First-principles data

r2SCAN meta-GGA gives Mg₆Ni₅Cu in Cmmm a volume of 14.0 Å³ per atom. r2SCAN meta-GGA gives SrLa2YFe in P4/mmm a volume of 35.4 Å³ per atom.